DFT results

Ba8SrSb6 [R-3] | r2SCAN+rVV10 | specific heat at constant volume at 298 K: 0.193 kJ/(kg K)
a-C50N17Si33 (ρ = 2.460 g/cm³) | r2SCAN+rVV10 (remark: a learned potential made the glass) | glass-limit thermal conductivity at 300 K from Cahill's formula: 1.5 W m-1 K-1 | κ_min (Cahill-Pohl, high-T limit): 2.2 W m-1 K-1 | longitudinal elastic wave speed: 9.71 km/s | shear wave velocity: 5.60 km/s
RbReH2Cl8 [P-1] | r2SCAN+rVV10 | mean Bader charge on rubidium atoms: 0.89 e | mean Bader charge on rhenium atoms: 2.00 e | mean Bader charge on hydrogen atoms: 0.36 e | mean Bader charge on chlorine atoms: -0.45 e
KCuI2Br6 [P-1] | r2SCAN + SOC | valence-band spin splitting Δv: 0.00 meV | valence-band spin-splitting constant: 0.00 eV Å | conduction-electron spin splitting: 0.00 meV | spin-splitting parameter α of the conduction band: 0.00 eV Å
Y4GeBiSe2 [Cmmm] | GGA-PBEsol | volume: 25.2 Å^3/atom
SnLa2O2S3 [Pnma], hole carriers | HSE06 + SOC | Seebeck coefficient S at T = 600 K and doping concentration 1e+18 cm⁻³: 629 μV K⁻¹ | Seebeck coefficient S at T = 600 K and doping concentration 1e+19 cm⁻³: 433 μV K⁻¹ | Seebeck coefficient S at T = 600 K and doping concentration 1e+20 cm⁻³: 252 μV K⁻¹ | Seebeck coefficient S at T = 600 K and doping concentration 1e+21 cm⁻³: 125 μV K⁻¹
ZnSb2 [P21/c], temperature: 600, bands: hse06, carriers: electrons, doping: 19 | strained cells' stresses (r2SCAN) | AMSET input longitudinal modulus: 77 GPa
PdSb2 [Pnnm] | GGA-PBEsol (remark: without LO-TO splitting) | ω_max(Γ): 207 1/cm
Bi3Ba6N2 [I4/mmm], -1% uniaxial deformation along [110] | HISS (remark: doubtful: it relaxed to a cell whose proportions differ from the given one's by over 8%) | average DOS within approximately ±0.4 eV of the Fermi level: 0.522 states/eV per atom | energy difference ΔE with respect to the unstrained lattice: 0.620 meV per atom | uniaxial stress σ (positive in tension): -0.451 GPa
YCu3Se3 [R-3] | r²SCAN | mean Y Bader volume: 14.9 Å^3 | mean Cu Bader volume: 13.9 Å^3 | mean Se Bader volume: 27.2 Å^3
InMg2SrGe (100) [I4mm], 9.1 Å thick film | MVS (remark: doubtful) | workfunction: 3.36 eV
Nb3Si2 [P4/mbm] | rMS-RPBEl | average DOS within approximately ±0.2 eV of the Fermi level: 0.632 states/eV per atom
TiCu8 [I4/mmm] | r²SCAN (remark: metallic, and in good metals electrons carry most of the heat) | B/G: 3.34 | longitudinal wave velocity: 5.07 km/s | shear sound velocity: 2.34 km/s | average speed of sound: 2.64 km/s | Debye temperature θD: 343 K | minimum lattice thermal conductivity κ_min: 1.0 W m-1 K-1
Sc2BaSi3O10 [P21/m], interstitial H, in the growth limit that most favours this defect | r2SCAN with HSE06 band edges | formation energy E_f of the defect with charge +1 for a Fermi level at the top of the valence band: -1.98 eV | formation energy E_f of the defect with charge -1 for a Fermi level at the top of the valence band: 6.51 eV
C49 ZrSi2(010)/half-Heusler HoAuSn(110) | r2SCAN+rVV10 | shortest film–substrate distance: 2.46 Å | interfacial dipole: 1.49 eV
ZnRhMn2 [F-43m] | r²SCAN | stiffness coefficient c11: 145 GPa | stiffness coefficient c12: 126 GPa | stiffness coefficient c44: 111 GPa